First-principles data

Crystal; Symmetry; Functional; Remark; Result
BaAgNiP2; I-4m2; MACE-MPA-0 (machine-learned potential); doubtful: it relaxed to a cell whose proportions differ from the given one's by over 8%; unit cell volume (10 atoms) 210.4 Å³
Y2ScAl6; P6/mmm; optB88-vdW; -; "unit cell volume (Z = 1) 182.3 Å³; volume per atom 20.25 Å³"
PtBiSb; P213; r²SCAN; -; unit cell volume (12 atoms) 292.4 Å³
C10H5IO3; P-1; r2SCAN+rVV10; -; unit cell volume (Z = 2) 427.9 Å³
NaCl-type YAs; -; r²SCAN; -; "unit cell volume 197.6 Å³; number of atoms in the cell 8"
Cs6Zn2O5; Cm; r²SCAN; -; unit cell volume (Z = 2) 670.0 Å³
LiYSc2Te4; I4/mmm; r2SCAN+rVV10; -; "unit cell volume 420.5 Å³; number of formula units Z 2; volume per atom 26.28 Å³"
BaSrIn4O8; P-31m; HSE06; -; unit cell volume (14 atoms) 247.3 Å³
La2Pd3ZnGa4; P-4m2; r²SCAN; -; unit cell volume (10 atoms) 196.5 Å³
CdHg3BeSe5; Imm2; r²SCAN; -; "unit cell volume 533.0 Å³; number of atoms in the cell 20"
CoFe; R-3m; PET-OMat-S (machine-learned potential); -; "unit cell volume (hexagonal axes) 68.87 Å³; number of formula units Z 3"
HfSn3O8; P2/m; PBEsol; -; unit cell volume (12 atoms) 147.1 Å³
BaCaRu2O6; P4/mmm; PBEsol; -; "unit cell volume 121.2 Å³; number of formula units Z 1"
Sn3Pb2Si; P3m1; PBEsol; -; "unit cell volume 409.2 Å³; number of formula units Z 2"
ZrGeSi4N8; C2/m; PBEsol; -; unit cell volume (Z = 2) 266.1 Å³
NaReSiO6; P312; r²SCAN; -; unit cell volume (Z = 1) 105.4 Å³